Simulation summary

Fd-3m YNi2(100) with a Pnma Ni2Si(100) overlayer
functional: r2SCAN+rVV10
work of interfacial separation: 3.78 J m-2
minimum distance across the interface d_min: 2.27 angstrom
contact potential: 1.82 eV

tetragonal B2 Ca1 Te4 in I4/m
functional: PET-OMAD-S (machine-learned potential)
ΔEf: -0.13 eV/atom

Pm-3m MgAg(110) with a Cmcm TiSi2(010) overlayer
functional: r2SCAN+rVV10
work of interfacial separation: 1.98 J m-2
minimum distance across the interface d_min: 2.54 angstrom
contact potential: 0.0814 eV

monoclinic Ge1 Li2 S4 Sn1 in Cm, (100) plane strained biaxially by -1%
functional: LAK
average volume per atom: 22.2 Å3/atom